DFT results

Q: What does r²SCAN give for the (211) surface of Zr-Cu-Au compound ZrCuAu2 (No. 225)?
A: The work function is 4.25 eV.